Computed values

- Mo4Nb2TaW2 (C2/m): DFT (r2SCAN) shear modulus 105 GPa, Young's modulus 276 GPa, Poisson ratio 0.32, density 12.6 g/cm³, hydrostatic bulk modulus 252 GPa, universal anisotropy index 0.32
- Ir2W (Pnma): DFT (r2SCAN) shear modulus 209 GPa, Young's modulus 527 GPa, Poisson ratio 0.26, density 21.5 g/cm³, hydrostatic bulk modulus 369 GPa, universal anisotropy index 0.03